Calculated properties

- In2SbAs (space group P-4m2): PBEsol unit cell volume 125.2 Å³, number of atoms in the cell 4
- Cr4Cu3Se8 (space group Imm2): r2SCAN unit-cell volume 585.9 Å³, number of atoms in the cell 30
- Sc3YAs3S (space group Amm2): HSE06 unit cell volume 330.9 Å³, number of atoms in the cell 16, volume per atom 20.68 Å³
- K3In4Bi4 (space group I4/mmm): LDA unit cell volume 761.2 Å³, number of atoms in the cell 22, volume per atom 34.60 Å³
- CuCPS (space group R3m): PBEsol cell volume V (hexagonal axes) 230.2 Å³, number of formula units Z 3, volume per atom 19.18 Å³
- Au2CuLa (space group I4/mmm): mBEEF unit cell volume 169.3 Å³, number of atoms in the cell 8
- Ag2RhAu (space group Cmmm): r2SCAN conventional cell volume (8 atoms) 131.7 Å³, volume per atom 16.46 Å³
- Pd3NiGe2 (space group Ibam): r2SCAN cell volume (24 atoms) 348.2 Å³